Compound & Symmetry & Method & Result \\
\hline
InAlPSb & Cm & r²SCAN & unit cell volume 436.5 Å³; number of formula units Z 4 \\
wurtzite InAs & - & PET-OMAD-S+D3(BJ) (machine-learned potential) & unit cell volume 109.5 Å³; number of atoms in the cell 4 \\
Zn$_{2}$SiSeS$_{3}$ & P1 & HSE06 & unit cell volume (7 atoms) 148.2 Å³ \\
Mg$_{2}$Pb$_{2}$SnS$_{5}$ & R3m & PET-OMat-S+D3(BJ) (machine-learned potential) & unit cell volume (hexagonal axes) 657.9 Å³; number of atoms in the cell 30 \\
MnFe & P-6m2 & PBEsol & unit cell volume (2 atoms) 20.06 Å³ \\
Tl2AgCuF6 & Fm-3m & r²SCAN & unit cell volume 608.4 Å³; number of atoms in the cell 40; volume per atom 15.21 Å³ \\
LaGaO & P4/nmm & HSE06 & unit cell volume 133.2 Å³; number of atoms in the cell 6 \\
Dy$_{6}$MgSc$_{2}$HfS$_{14}$ & P2/m & r2SCAN+rVV10 & unit cell volume (24 atoms) 545.8 Å³ \\
HfSb$_{2}$ & P4/nmm & r2SCAN+SOC & unit cell volume 145.2 Å³; number of atoms in the cell 6 \\
Zr$_{15}$SbO$_{7}$N$_{17}$ & P1 & r²SCAN & unit cell volume (40 atoms) 522.0 Å³ \\
Bi2LuAlO6 & P4/mmm & PBEsol & unit cell volume 127.6 Å³; number of atoms in the cell 10 \\
ordered Sn$_{0.125}$Ge$_{0.125}$Si$_{0.75}$ & P$\bar{4}$2m & PBEsol & unit cell volume 175.4 Å³; number of atoms in the cell 8 \\